Simulation summary

Cs₂In₂Br₅ (space group Ima2) by r2SCAN+rVV10 -> g(E_F) 0.090 per eV per atom
AgAu5Ga2 (space group Immm) by DFT (r2SCAN) -> silver electric field gradient (V_zz) 3.73 ×10²¹ V/m², EFG asymmetry parameter η at the Ag site 0.38, gallium electric field gradient (V_zz) 9.23 ×10²¹ V/m², EFG asymmetry parameter η at the Ga site 0.20, absolute value of the nuclear quadrupole coupling constant of gallium 38.2 MHz, highest ν_NQR(Ga) 19.2 MHz
NaTa₃N₅ (space group Cmcm) by DFT (r2SCAN) -> density 9.98 g/cm³, decomposition energy (negative if stable) 40 meV atom⁻¹, cohesive energy per atom 6.58 eV atom⁻¹, density of states at the Fermi level 0.25 per eV per atom
CoRe₂O₈ (space group P3̄m1) by r2SCAN+U+rVV10 -> average net Bader charge per Co atom 1.59 e, average net Bader charge per Re atom 2.97 e, average net Bader charge per O atom -0.94 e
VCrGaN (space group P3̄m1) by DFT (r2SCAN) -> absolute value of the nuclear quadrupole coupling constant of chromium 1.19 MHz, highest ν_NQR(Cr) 0.638 MHz, gallium electric field gradient (V_zz) -13.1 ×10²¹ V/m², EFG asymmetry parameter η at the Ga site 0.12, absolute value of the nuclear quadrupole coupling constant of gallium 54.3 MHz, highest ν_NQR(Ga) 27.2 MHz
TlBa3In2O3 (space group Pmma) by DFT (r2SCAN) -> shear modulus 19 GPa, Young's modulus 50 GPa
ordered BeSe₀.₅S₀.₅ (space group I4̄2d), at 600 kelvin by DFT (r2SCAN) -> cubic anharmonic force as a percentage of the harmonic force at classical thermal displacements 22, 4ph percentage of the scattering rate of heat-carrying modes 9, Wigner coherence term as a percentage of total κ_L 1
NaICl₂ (space group P6₃/mmc) by PBEsol+D3(BJ) -> lowest Γ-point phonon frequency excluding acoustic modes (imaginary reported as negative) -26.52 1/cm